DFT results

crystal	symmetry	method	result
Ti1 V2	Fd-3m	PET-OMat-S (machine-learned potential)	conventional cell volume 359.9 Å³; number of atoms in the cell 24
Hg8 Te9 Zn1	C2	r²SCAN+rVV10	volume of the conventional unit cell 1097 Å³; number of atoms in the cell 36